Calculated properties

Crystal & Space group & Functional & Result \\
\hline
Ag$_6$MgLi & Fm$\bar{3}$m, cubic & DFT-r2SCAN & volume of the conventional unit cell (Z = 4) 545.0 Å³; volume per atom 17.03 Å³ \\
rock-salt ScN & Fm-3m & DFT-PBE & volume of the conventional unit cell (Z = 4) 92.21 Å³ \\